LaCoGe2 [No. 63] by DFT-r2SCAN → magnetization M 0.00 μ_B/atom
La2NTeF [No. 119], temp. 300 K by DFT-r2SCAN → median group velocity of heat-carrying phonons along the direction of highest thermal conductivity 1.6 km s⁻¹, median relaxation time τ of the heat carriers in the direction of maximum thermal conductivity 7.0 ps
MoAu5 [No. 65] by r²SCAN+rVV10 (remark: not the ground state) → volume per atom 17.3 Å^3/atom
Rb2Hg3S4 [No. 72], Hg antisite on the S site, at the defect's most favorable μ limit by r²SCAN+rVV10 with HSE06 band edges (remark: further charges may be stable) → charge-state -4 formation energy (E_F at the VB maximum) 11.26 eV
CoSi2 on Si(110), with segregated Ir by r²SCAN with HSE06 band edges (remark: this method failed its lab check) → n-type barrier height 0.58 eV, p-type barrier height 0.54 eV
FeRh4ZnSn2 [No. 123] by DFT-r2SCAN (remark: not the ground state) → min. optical phonon freq. at Γ (imag. as negative) 107.3 cm⁻¹
MgPd6Sb2 [No. 189] by DFT-r2SCAN → ΔH_f -0.47 eV per atom
Ru-1212 (Sr2GdCu2RuO8) [No. 127], temp. 300 K by DFT-r2SCAN (remark: metallic, and in good metals electrons carry most of the heat; the lattice part leaves out scattering by electrons, so may be too high) → a-axis phonon thermal conductivity κ_ph 4.2 W m⁻¹ K⁻¹, κ_L along b 4.2 W m⁻¹ K⁻¹, κ_L along c 2.1 W m⁻¹ K⁻¹
HfV2In4 [No. 139] by PET-OMat-S (machine-learned potential) → ΔH_f 0.15 eV per atom
SrCaO2 [No. 166], hole transport by r²SCAN+SOC → Seebeck coefficient at 600 K and a carrier concentration of 1e+18 cm⁻³ 793 μV K⁻¹, Seebeck coefficient at 600 K and a carrier concentration of 1e+19 cm⁻³ 595 μV K⁻¹, Seebeck coefficient at 600 K and a carrier concentration of 1e+20 cm⁻³ 399 μV K⁻¹, Seebeck coefficient at 600 K and a carrier concentration of 1e+21 cm⁻³ 219 μV K⁻¹
I41/amd LuPO4(110) grown on Fm-3m SrS(100) by r²SCAN+rVV10 → work of separation W_sep 0.568 J/m2, shortest interatomic distance across the interface 2.42 Å, interface dipole Δ 0.907 eV
CrNb2O6 [C2/c] by r²SCAN+U → Nb NQCC (absolute value) 34.0 MHz, highest ν_NQR(Nb) 5.46 MHz
GaAlTe3 [No. 9] by DFT-PBEsol → harmonic mean of the directional hole effective masses 0.521 mₑ, shear modulus (VRH average) 17.40 GPa, VRH-averaged elastic modulus E 42.91 GPa, maximum phonon frequency at Γ (simulation cell) 341.9 cm⁻¹, isotropic Poisson ratio (VRH) 0.233, longitudinal wave velocity of the polycrystalline aggregate 3.117 km s⁻¹
CrTi2Se4 [No. 12] by DFT-r2SCAN → resistivity–mean free path product along the worst axis 153 ×10⁻¹⁶ Ω m², transport spin polarization P_t 91 %
Sc3Ni6In2 [Im-3m] by DFT-r2SCAN → calculated band gap 0.00 eV
Ge2OF5 [No. 12], hole transport by r²SCAN+SOC → Seebeck coefficient at 600 K and a carrier concentration of 1e+18 cm⁻³ 775 μV K⁻¹, Seebeck coefficient at 600 K and a carrier concentration of 1e+19 cm⁻³ 576 μV K⁻¹, Seebeck coefficient at 600 K and a carrier concentration of 1e+20 cm⁻³ 377 μV K⁻¹, Seebeck coefficient at 600 K and a carrier concentration of 1e+21 cm⁻³ 175 μV K⁻¹